Simulation summary

| compound | symmetry | system | functional | remark | result |
|---|---|---|---|---|---|
| ZnBaOTe | P3m1 | - | r2SCAN+rVV10 | - | calculated bandgap energy 2.46 eV |
| dichlorobis(hydrazine)manganese(II) (MnN4H8Cl2) | C2/m | neutral Mn on the Cl site, supercell size: 30 atoms | DD-r2SCANH | doubtful | calculated widest DOS gap near the Fermi level E_F 1.899 eV |